Task: estimate the r²SCAN+U result for MnFeF₅·2H₂O (No. 74).
Answer: cv at 298 K 0.924 J/(g K)

Q: What does r2SCAN give for CdSb-type ZnSb?
A: The cv at 298 K is 0.258 J/(g K).